Computed values

At the HSE06 level, AgBiMo2O8 (space group I-4) shows a theoretical bandgap of 3.4 eV.

According to DD-RSH-CAM, Ruddlesden–Popper K3Cd2F7 has a theoretical bandgap of 9.5 eV.

At the r2SCAN level, MgHf2In (space group P4/mmm) shows a theoretical bandgap of 0.0 eV.

At the HSE06 level, AgPdF6 (space group Cc) shows a theoretical bandgap of 2.4 eV.

According to r2SCAN, CaAl (space group Pmmn) has a theoretical bandgap of 0.0 eV.

According to r2SCAN, Zr10ON10 (space group P1) has a theoretical bandgap of 0.0 eV.

According to r2SCAN, Tm3Mg11 (space group Immm) (remark: 4f levels left out) has a theoretical bandgap of 0.0 eV.

At the HSE06 level, K3Cu3Ta2Se8 (space group C2/c) shows a theoretical bandgap of 2.7 eV.

At the HSE06 level, Rb2NpO3 (space group Cmc21) shows a theoretical bandgap of 2.6 eV.

At the rMGGAC level, RbNaPH (space group P3m1) shows a theoretical bandgap of 1.9 eV.

According to r2SCAN+rVV10, Mg2Ge5ZnO8 (space group P4mm) (on the lattice of Mg2Sn5ZnO8) (remark: doubtful: so small a gap may close between the k-points) has a theoretical bandgap of 0.1 eV.

At the PBEsol+SOC level, neptunium disilicide (NpSi2) (space group C2/c) (+3% biaxial strain in the (010) plane) shows a theoretical bandgap of 0.0 eV.

At the SCAN level, TiNH (space group F-43m) (on the lattice of ZrNH) shows a theoretical bandgap of 0.7 eV.

At the HSE06 level, the (10-10) surface of YbFe2 (space group P63/mmc) (4.3 Å film) shows a theoretical bandgap of 0.0 eV.

At the PBEsol level, zinc(II) selenide (ZnSe) (space group P3m1) shows a theoretical bandgap of 1.3 eV. Measurements on ZnSe (F-43m) find a band gap of 2.7 eV (p-type).

At the HSE06 level, MgCoMn3O8 (space group C2/m) shows a theoretical bandgap of 2.6 eV.

According to MS2, In3Al2B3P8 (space group P222) has a theoretical bandgap of 0.9 eV.

At the r2SCAN+rVV10 level, zirconium fluoride (ZrF4) (space group C2/m) (no spin) shows a theoretical bandgap of 6.2 eV.

According to r2SCAN, LiGd2RhO6 (space group P21/c) has a theoretical bandgap of 0.0 eV.

According to DD-RSH-CAM, zinc(II) oxide (ZnO) (space group P3m1) has a theoretical bandgap of 3.9 eV. Experimentally, ZnO (P63mc) has a band gap of 3.34 eV.

According to HSE06, C3H4EuN4O3 (space group P21/c) has a theoretical bandgap of 2.8 eV.

At the HSE06 level, In5GaAs2Sb4 (space group Pm) (+1% uniaxial strain along [010]) shows a theoretical bandgap of 0.0 eV.

According to rMS-RPBEl, ordered Si0.5Sn0.5 (space group F-43m) (+1.5% biaxial strain in the (111) plane) has a theoretical bandgap of 0.4 eV.

According to DD-RSH-CAM with spin-orbit coupling, CuAl2Si2As5 (space group P1) has a theoretical bandgap of 1.5 eV.